Calculated properties

Calculations on Sr2Pd6As [C2/m] with r2SCAN yield a PDOS(EF) of strontium 4d orbitals per eV per atom of Sr of 0.28, a PDOS(EF) of palladium 4d orbitals per eV per atom of Pd of 0.36, a PDOS(EF) of arsenic 4s orbitals per eV per atom of As of 0.081 and a PDOS(EF) of arsenic 4p orbitals per eV per atom of As of 0.83.

Calculations on Sr2Ca3Pt4 [P2_1/c, #14] with r2SCAN yield a PDOS(EF) of strontium 4d orbitals per eV per atom of Sr of 0.35, a PDOS(EF) of calcium 3d orbitals per eV per atom of Ca of 0.26 and a PDOS(EF) of platinum 5d orbitals per eV per atom of Pt of 0.098.

Calculations on Hf3Zr3Sn2 [Pmmm] with r2SCAN yield a PDOS(EF) of hafnium 5d orbitals per eV per atom of Hf of 0.75, a PDOS(EF) of zirconium 4d orbitals per eV per atom of Zr of 1.05, a PDOS(EF) of tin 5s orbitals per eV per atom of Sn of 0.016 and a PDOS(EF) of tin 5p orbitals per eV per atom of Sn of 0.29.

Calculations on AuGaSi [C2/m, #12] with r2SCAN yield a PDOS(EF) of gold 5d orbitals per eV per atom of Au of 0.11, a PDOS(EF) of gallium 4s orbitals per eV per atom of Ga of 0.12, a PDOS(EF) of gallium 4p orbitals per eV per atom of Ga of 0.31 and a PDOS(EF) of silicon 3p orbitals per eV per atom of Si of 0.19.

With r2SCAN+rVV10, we obtain for La4SbAsTe2 [P2/m] a PDOS(EF) of tellurium 5s orbitals per eV per atom of Te of 0.002 and a PDOS(EF) of tellurium 5p orbitals per eV per atom of Te of 0.069.

Calculations on La2Pt3P [Fmmm, #69] with r2SCAN yield a PDOS(EF) of lanthanum 5d orbitals per eV per atom of La of 0.42, a PDOS(EF) of lanthanum 4f orbitals per eV per atom of La of 0.048, a PDOS(EF) of platinum 5d orbitals per eV per atom of Pt of 0.27 and a PDOS(EF) of phosphorus 3p orbitals per eV per atom of P of 0.25.

With r2SCAN, we obtain for YZnGa [Immm, #71] a PDOS(EF) of yttrium 4d orbitals per eV per atom of Y of 1.20, a PDOS(EF) of zinc 3d orbitals per eV per atom of Zn of 0.018, a PDOS(EF) of gallium 4s orbitals per eV per atom of Ga of 0.009 and a PDOS(EF) of gallium 4p orbitals per eV per atom of Ga of 0.28.

With r2SCAN, we obtain for Sc4CoNi [C2/c] a PDOS(EF) of scandium 3d orbitals per eV per atom of Sc of 0.77, a PDOS(EF) of cobalt 3d orbitals per eV per atom of Co of 0.28 and a PDOS(EF) of nickel 3d orbitals per eV per atom of Ni of 0.29.

With r2SCAN, we obtain for Sr2ZnGeSi2 [P6_3/mmc, #194] a PDOS(EF) of strontium 4d orbitals per eV per atom of Sr of 0.31, a PDOS(EF) of zinc 3d orbitals per eV per atom of Zn of 0.017, a PDOS(EF) of germanium 4s orbitals per eV per atom of Ge of 0.008, a PDOS(EF) of germanium 4p orbitals per eV per atom of Ge of 0.37 and a PDOS(EF) of silicon 3p orbitals per eV per atom of Si of 0.28.

With r2SCAN, we obtain for IrZnGe2 [Cmcm] a PDOS(EF) of iridium 5d orbitals per eV per atom of Ir of 0.36, a PDOS(EF) of zinc 3d orbitals per eV per atom of Zn of 0.011, a PDOS(EF) of germanium 4s orbitals per eV per atom of Ge of 0.043 and a PDOS(EF) of germanium 4p orbitals per eV per atom of Ge of 0.26.

With r2SCAN, we obtain for MgAg7 [Fm-3m] a PDOS(EF) of silver 4d orbitals per eV per atom of Ag of 0.042.

Calculations on TaMnSi2 [Immm, #71] with r2SCAN yield a PDOS(EF) of tantalum 5d orbitals per eV per atom of Ta of 0.49, a PDOS(EF) of manganese 3d orbitals per eV per atom of Mn of 0.66 and a PDOS(EF) of silicon 3p orbitals per eV per atom of Si of 0.095.

Calculations on FeCo6Ga [P-6m2, #187] with r2SCAN yield a PDOS(EF) of iron 3d orbitals per eV per atom of Fe of 0.57, a PDOS(EF) of cobalt 3d orbitals per eV per atom of Co of 0.94, a PDOS(EF) of gallium 4s orbitals per eV per atom of Ga of 0.039 and a PDOS(EF) of gallium 4p orbitals per eV per atom of Ga of 0.30.

Calculations on Mn2FeNi [P4mm] with r2SCAN yield a PDOS(EF) of manganese 3d orbitals per eV per atom of Mn of 0.24, a PDOS(EF) of iron 3d orbitals per eV per atom of Fe of 0.46 and a PDOS(EF) of nickel 3d orbitals per eV per atom of Ni of 0.26.

With r2SCAN, we obtain for Ni9Rh2Cu [P4/mmm, #123] a PDOS(EF) of nickel 3d orbitals per eV per atom of Ni of 0.91, a PDOS(EF) of rhodium 4d orbitals per eV per atom of Rh of 0.92 and a PDOS(EF) of copper 3d orbitals per eV per atom of Cu of 0.19.

With r2SCAN, we obtain for Hf5NiSn3 [P6_3/mcm, #193] a PDOS(EF) of hafnium 5d orbitals per eV per atom of Hf of 1.10, a PDOS(EF) of nickel 3d orbitals per eV per atom of Ni of 0.63, a PDOS(EF) of tin 5s orbitals per eV per atom of Sn of 0.014 and a PDOS(EF) of tin 5p orbitals per eV per atom of Sn of 0.15.

With r2SCAN, we obtain for MgRhCuAg [F-43m, #216] a PDOS(EF) of rhodium 4d orbitals per eV per atom of Rh of 0.31, a PDOS(EF) of copper 3d orbitals per eV per atom of Cu of 0.11 and a PDOS(EF) of silver 4d orbitals per eV per atom of Ag of 0.020.

With r2SCAN+rVV10, we obtain for NaTl3U2Te6 [C2/m, #12] a PDOS(EF) of thallium 6s orbitals per eV per atom of Tl of 0.003, a PDOS(EF) of thallium 6p orbitals per eV per atom of Tl of 0.013, a PDOS(EF) of uranium 6d orbitals per eV per atom of U of 0.064, a PDOS(EF) of uranium 5f orbitals per eV per atom of U of 0.83, a PDOS(EF) of tellurium 5s orbitals per eV per atom of Te of 0.003 and a PDOS(EF) of tellurium 5p orbitals per eV per atom of Te of 0.049.

With r2SCAN, we obtain for Ti4Ta2Nb2Mo [P-1, #2] a PDOS(EF) of titanium 3d orbitals per eV per atom of Ti of 1.27, a PDOS(EF) of tantalum 5d orbitals per eV per atom of Ta of 0.89, a PDOS(EF) of niobium 4d orbitals per eV per atom of Nb of 1.14 and a PDOS(EF) of molybdenum 4d orbitals per eV per atom of Mo of 0.45.

With r2SCAN+rVV10, we obtain for Sr6P3S [P2_1/c, #14] a PDOS(EF) of strontium 4d orbitals per eV per atom of Sr of 0.25, a PDOS(EF) of phosphorus 3p orbitals per eV per atom of P of 0.053 and a PDOS(EF) of sulfur 3p orbitals per eV per atom of S of 0.020.

With r2SCAN, we obtain for AgTaS2 [P6_3/mmc, #194] a PDOS(EF) of silver 4d orbitals per eV per atom of Ag of 0.014, a PDOS(EF) of tantalum 5d orbitals per eV per atom of Ta of 0.32 and a PDOS(EF) of sulfur 3p orbitals per eV per atom of S of 0.037.

Calculations on Sn6SbTe3Se2 [C2/m, #12] with r2SCAN+rVV10 yield a PDOS(EF) of tin 5s orbitals per eV per atom of Sn of 0.15, a PDOS(EF) of tin 5p orbitals per eV per atom of Sn of 0.16, a PDOS(EF) of antimony 5s orbitals per eV per atom of Sb of 0.020, a PDOS(EF) of antimony 5p orbitals per eV per atom of Sb of 0.66, a PDOS(EF) of tellurium 5s orbitals per eV per atom of Te of 0.021 and a PDOS(EF) of tellurium 5p orbitals per eV per atom of Te of 0.31.

With r2SCAN, we obtain for SrLaPdAg [Amm2, #38] a PDOS(EF) of strontium 4d orbitals per eV per atom of Sr of 0.61, a PDOS(EF) of lanthanum 5d orbitals per eV per atom of La of 1.32, a PDOS(EF) of lanthanum 4f orbitals per eV per atom of La of 0.11, a PDOS(EF) of palladium 4d orbitals per eV per atom of Pd of 0.11 and a PDOS(EF) of silver 4d orbitals per eV per atom of Ag of 0.033.

Calculations on Sc2Fe2Si2C [C2/m, #12] with r2SCAN yield a PDOS(EF) of scandium 3d orbitals per eV per atom of Sc of 0.42, a PDOS(EF) of iron 3d orbitals per eV per atom of Fe of 0.53, a PDOS(EF) of silicon 3p orbitals per eV per atom of Si of 0.14 and a PDOS(EF) of carbon 2p orbitals per eV per atom of C of 0.097.